First-principles data

a calculation of masses (PBEsol's bands fitted to HSE06's, with spin-orbit coupling) run on BaAg2S2 (P-3m1) finished: ⟨mh*⟩ (HSE06) = 0.77 m_0, hole Fermi surface complexity factor (HSE06) = 1.6, hole density-of-states effective mass (HSE06) = 1.05 m_0, HSE06 hole effective mass along the lightest direction = 0.68 m_0, HSE06-calculated hole mass mh along the highest-mass direction = 1.03 m_0, minimum same-k energy spacing between the topmost valence band and the next near the valence band maximum in HSE06 = 0.00 eV